Computed values

compound	symmetry	system	theory	electronic specific heat coefficient [mJ/(mol K²)]	experimental value
ZrVS3Se	Pm	-	PBEsol+DMFT	24.624	-
tetragonal TiCoCu	I4mm	external pressure of 7.5 GPa	PBEsol+DMFT	9.156	-
hexagonal TaIrNi	P63/mmc	-	PBEsol+DMFT	1.653	-
Ti2WAl	P4/mmm	-	PBEsol+DMFT	6.024	-
Cr3PtN	P-4m2	-	PBEsol+DMFT	29.550	-
orthorhombic CrCo5	Amm2	-	PBEsol+DMFT	40.182	-
3R-niobium diselenide (NbSe2)	R3m	-	PBEsol+DMFT	7.857	NbSe2 (2H, P63/mmc): Sommerfeld coefficient = 18.51 mJ/(mol K²)
orthorhombic molybdenum diphosphide (MoP2)	Cmc21	-1.5% strain applied along the [100] axis	PBEsol+DMFT	1.377	-
RuBi2O6	C2/m	+1.6% biaxial strain in the (100) plane	PBEsol+DMFT	6.795	-
tetragonal Ti3FeRh2	P4/mmm	cell parameters taken from Zr3FeRh2	PBEsol+DMFT	36.930	-
orthorhombic ZrRhSi	Pnma	-	PBEsol+DMFT	4.791	-
tetragonal TiCoNiCu(110)	P4mm	film 4.2 angstroms in thickness	PBEsol+DMFT	9.436	-